Computed values

RbPO3 [No. 14] by r²SCAN shifted to the HSE06 gap → lowest photon energy with direct absorption coefficient α_dir ≥ 1 μm⁻¹ 7.75 eV, computed E_onset − Eg 0.61 eV, lowest photon energy with direct absorption coefficient α_dir ≥ 10 μm⁻¹ 8.98 eV, α_dir(589 nm) 0.00 per μm, limiting efficiency of a 0.5-micrometre-thick solar cell based on the direct absorption spectrum 0.0 %
CsBaScBr6 (cesium barium scandium bromide) [No. 163] by r²SCAN+rVV10 shifted to the HSE06 gap → lowest photon energy with direct absorption coefficient α_dir ≥ 1 μm⁻¹ 4.93 eV, computed E_onset − Eg 0.00 eV, lowest photon energy with direct absorption coefficient α_dir ≥ 10 μm⁻¹ 4.97 eV, α_dir(589 nm) 0.00 per μm, limiting efficiency of a 0.5-micrometre-thick solar cell based on the direct absorption spectrum 0.0 %
Y2GeCl8 [No. 12] by r²SCAN+rVV10 shifted to the HSE06 gap → lowest photon energy with direct absorption coefficient α_dir ≥ 1 μm⁻¹ 4.11 eV, computed E_onset − Eg 0.31 eV, lowest photon energy with direct absorption coefficient α_dir ≥ 10 μm⁻¹ 4.92 eV, α_dir(589 nm) 0.00 per μm, limiting efficiency of a 0.5-micrometre-thick solar cell based on the direct absorption spectrum 0.0 %
CaBrCl [No. 11] by r²SCAN+rVV10 shifted to the HSE06 gap → lowest photon energy with direct absorption coefficient α_dir ≥ 1 μm⁻¹ 6.44 eV, computed E_onset − Eg 0.47 eV, lowest photon energy with direct absorption coefficient α_dir ≥ 10 μm⁻¹ 6.78 eV, α_dir(589 nm) 0.00 per μm, limiting efficiency of a 0.5-micrometre-thick solar cell based on the direct absorption spectrum 0.0 %